Simulation summary

rhombohedral ScCrS$_3$ (space group R3c) by r2SCAN meta-GGA -> exchange splitting of the conduction band minimum 0.69 eV